DFT results

r²SCAN with spin–orbit coupling gives Fe3Rh2 (space group I4/mmm, No. 139) a magnetic hardness parameter √(K/(μ₀M_s²)) of 0.32, a theoretical limit of the magnetic energy product (BH)_max of 545 kJ/m³ and a μ₀M_spin of 2.04 T. Experimentally, Fe0.6Rh0.4 (alloy) has a saturation moment per atom of 2.26 μB (0 K).

r²SCAN with spin–orbit coupling predicts that YNb2Fe9 (space group R-3m) has a magnetic hardness parameter √(K/(μ₀M_s²)) of 0.45, a theoretical limit of the magnetic energy product (BH)_max of 308 kJ/m³ and a μ₀M_spin of 1.27 T.